compound  space group  case  theory  remark  result
BaCu6Ge2S8  Pbcm  Cu on Ge's site, site 4c at 0.01 0.25 0  HSE06  -  (-2/-3) triple acceptor level above the valence band 1.76 eV; (-2/-3) triple acceptor level below the conduction band 0.33 eV
Zn₃Pt₂La  No. 12  -  r2SCAN  -  R at λ = 450 nm 49 %; R at λ = 550 nm 58 %; R at λ = 633 nm 65 %; R at λ = 650 nm 66 %
Zr2Ir  Pnma  -  r2SCAN  -  imaginary part of the interband dielectric function at 0.5 eV 48; imaginary part of the interband dielectric function at 0.75 eV 35; imaginary part of the interband dielectric function at 1 eV 30; imaginary part of the interband dielectric function at 1.25 eV 29; imaginary part of the interband dielectric function at 1.5 eV 26; imaginary part of the interband dielectric function at 2 eV 20
TlSe-type In₀.₅Ga₀.₅Te  -  Co_In center, site fraction 1/8  r2SCAN  doubtful: the run may have ended in a false, metastable or unconverged electronic or spin state  net spin magnetisation per cell 2.003 μ_B; largest local spin magnetic moment μ_spin 2.172 μ_B
α-sodium hexafluoroarsenate (10-14) surface  -  outermost layer F, subsurface F, from the bulk band edges  r2SCAN  -  E_vac − E_VBM 10.48 eV
Ba2B2O5  P21/c  -  r2SCAN  -  α_e 3.08; binding energy of the electron polaron 152 meV; effective mass of the electron polaron 1.0 m0; Fröhlich coupling constant α for holes 11.0; average LO phonon energy 47 meV
Al₃Pt₂  No. 164  Al_Pt + Pt_Al antisite pair, charge: 0  r2SCAN  -  site-exchange energy for two neighboring atoms 2.70 eV
C₁₀H₈N₂S₂  No. 14  -  r2SCAN+rVV10  -  valence-band hole effective mass at an angle of 12° to a 1.0 m0; hole effective mass along the b axis 2.4 m0; hole effective mass at 12 degrees from the direction perpendicular to the ab plane 2.6 m0
Ba2GaBiAs  P21/m  -  r2SCAN+rVV10  -  Ba 5d contribution to N(E_F) in states per eV per Ba atom 0.43; Ga 4s contribution to N(E_F) in states per eV per Ga atom 0.13; Ga 4p contribution to N(E_F) in states per eV per Ga atom 0.50; Bi 6s contribution to N(E_F) in states per eV per Bi atom 0.042; Bi 6p contribution to N(E_F) in states per eV per Bi atom 0.35; As 4s contribution to N(E_F) in states per eV per As atom 0.006
RaPdF6  R-3m  -  r2SCAN  -  zz component of the Ra electric-field-gradient tensor in its principal axis system 0.82 ×10²¹ V/m²; electric field gradient asymmetry η at the radium nucleus 0.00; zz component of the F electric-field-gradient tensor in its principal axis system 21.6 ×10²¹ V/m²; electric field gradient asymmetry η at the fluorine nucleus 0.16
Np₂SrRb₂O₇  No. 139  -  r2SCAN+U  -  distance between the nearest neptunium and oxygen atoms 1.97 Å; distance between the nearest rubidium and oxygen atoms 2.85 Å; distance between the nearest strontium and oxygen atoms 2.86 Å
LaNiPdAs2  I-4m2  +1.5% biaxial strain in the (110) plane  rev-vdW-DF2  -  lowest zone-center optical phonon frequency (negative if imaginary) -45.93 cm-1
AgGaSiSe4  I-4  at 300 K  r2SCAN+rVV10  -  size of cubic forces relative to harmonic forces in per cent for classical thermal motion 18; 100 × τ_4ph⁻¹/τ_total⁻¹ for heat-carrying modes 14; tunnelling contribution as a percentage of thermal conductivity 3
MoNpCdO₆  No. 102  -  r2SCAN shifted to the HSE06 gap  -  calculated absorption onset energy minus bandgap 0.02 eV; lowest photon energy with direct absorption coefficient α_dir ≥ 10 μm⁻¹ 2.22 eV; optical absorption coefficient for vertical transitions at a wavelength of 589 nm 2.1 per μm; photovoltaic efficiency limit of a 0.5 μm film from direct optical transitions 20.5 %
WMoS4  Amm2  Nb on W's site, in the growth that favours it most  r2SCAN+rVV10 with HSE06 band edges  -  formation energy at the VBM for charge state 0 0.21 eV; formation energy at the VBM for charge state -1 0.31 eV
KBaPSe4  Pnma  -  perturbation theory (r2SCAN)  -  electronic contribution to the dielectric constant as entered in AMSET 4.5
Li2CrTc3O8  R3m  -  r2SCAN+U  -  convex hull distance ΔE_hull 0.0 meV/atom; density 5.63 g/cm^3
Rb2UTaS6  R-3m  -  r2SCAN+rVV10  -  formation enthalpy -1.44 eV atom⁻¹
GaPd₆La₂  No. 166  -  r2SCAN  -  rigidity modulus 35.2 GPa; Young's modulus E 96.1 GPa; negative ratio of transverse to axial strain 0.36; density 9.53 g/cm^3; B 117 GPa; A^U 0.24
Ni₂Hf₃Si₃Ge  No. 8  -  r2SCAN+rVV10  -  volume 15.0 Å³ per atom
La2CrO6  C2/c  at 300 K  r2SCAN  -  size of cubic forces relative to harmonic forces in per cent for classical thermal motion 15
ZnRh₃Mg₄  No. 139  -  r2SCAN  -  R at λ = 450 nm 51 %; R at λ = 550 nm 63 %; R at λ = 633 nm 69 %; R at λ = 650 nm 69 %
ordered W₀.₂₅Mo₀.₇₅  No. 71  -  r2SCAN  -  optical dielectric constant (real part, 633 nm) 4.7; imaginary part of the dielectric function at 633 nm 31
AsTeSe  C2/m  -  r2SCAN+rVV10  -  single-crystal elastic constant C44 15.6 GPa; single-crystal elastic constant C55 14.8 GPa; single-crystal elastic constant C66 6.2 GPa; single-crystal elastic constant C15 11.4 GPa; single-crystal elastic constant C25 1.8 GPa; single-crystal elastic constant C35 9.9 GPa